NaTlIn2Br8 (R32); HSE06; calculated least direct gap 4.13 eV; calculated band gap with spin-orbit coupling 3.94 eV; calculated least direct gap with spin-orbit coupling 3.98 eV
a-Si43C36H21 (ρ = 2.448 g/cm³); r2SCAN+rVV10 (remark: a learned potential made the glass); mean Born charge (C) -2.59 e; mean Born charge (H) -0.53 e; mean Born charge (Si) 2.43 e
Sc3Co8Zn (R3m); r²SCAN; net moment 0.9 μB/atom
SnAgSe (P2$_1$/c); r2SCAN+rVV10; states at Fermi level with spin-orbit coupling 0.16 per eV per atom
ordered In$_{0.25}$Al$_{0.75}$Sb (P-43m), V$_\text{In}$ defect; r2SCAN+rVV10 with HSE06 band edges; transition level above valence band (0/-1) 0.30 eV; transition level below conduction band (0/-1) 1.20 eV; transition level above valence band (-1/-2) 0.63 eV; transition level below conduction band (-1/-2) 0.87 eV; transition level above valence band (-2/-3) 0.89 eV; transition level below conduction band (-2/-3) 0.62 eV
Al$_3$PtRu$_2$ (Cmmm), Zn$_\text{Al}$ defect (14-fold site), 1 in 12; HSE06; substitution energy 2.0 eV
La$_3$BO$_3$N$_2$ (Pnma), at 600 K; r²SCAN; lattice thermal conductivity within one 100 nm grain (a) 1.4 W/(m K); lattice thermal conductivity within one 100 nm grain (b) 1.9 W/(m K); lattice thermal conductivity within one 100 nm grain (c) 1.4 W/(m K)
Sc$_3$Ge$_4$ (Cmcm); r²SCAN; energy of formation -0.7 eV/atom
BiMoN3 (Cmcm); mBEEF; mean electron mass 0.38 m_e
K$_8$Pb$_2$O$_9$ (P1); r²SCAN; net moment 0.0 μB/atom
Sc$_2$C$_3$N$_6$ (R-3c), Sc$_\text{i}$ defect; HSE06; transition level above valence band (-1/-3) 3.96 eV; transition level below conduction band (-1/-3) 0.70 eV
ordered Nb$_{0.5}$Ta$_{0.5}$ (Cmmm); AM05; density of states within about 0.2 eV of the Fermi level 1.434 states/eV per atom; mean Fermi velocity 5.272 10⁵ m/s; Drude plasma energy (mean over directions) 8.621 eV; resistivity times mean free path, ρλ (mean over directions) 4.223 10⁻¹⁶ Ω m²
hcp Fe (P6$_3$/mmc), -1.5% biaxial strain in the (11-20) plane; r2SCAN+rVV10; density of states within about 0.2 eV of the Fermi level 1.115 states/eV per atom; mean Fermi velocity 3.922 10⁵ m/s; energy relative to the unstrained cell 9.526 meV/atom; mean in-plane stress, positive in tension -10.67 GPa
Al3PSb2 (Imm2), +4.5% biaxial strain in the (001) plane; r²SCAN; lowest optical phonon at the zone centre (negative if imaginary) 77.26 cm⁻¹; mean lattice thermal conductivity at 300 K 28.16 W/(m K); mean lattice thermal conductivity at 300 K with a single isotope of each element 28.70 W/(m K)
MoTi$_2$Ge$_2$ (P4/mbm); PBEsol; shear modulus 96 GPa; Young's modulus 243 GPa
RuRhZnGe (F-43m); r²SCAN; electrons per atom (filled shells, Ge 4s) 1.3; band centre from the Fermi level (filled shells, Ge 4s) -9.89 eV; electrons per atom (filled shells, Ge 4p) 2.9; band centre from the Fermi level (filled shells, Ge 4p) -4.64 eV